DFT results

We ran r²SCAN with independent particles and HSE06's gap, where absorption reaches 1 per μm on triclinic lithium cadmium borate (P-1) (gap: HSE06, wavelength: 589, thickness: 500) (remark: 0.82 eV above the gap) and found that its photon energy at which absorption reaches 1 per μm is 5.12 eV.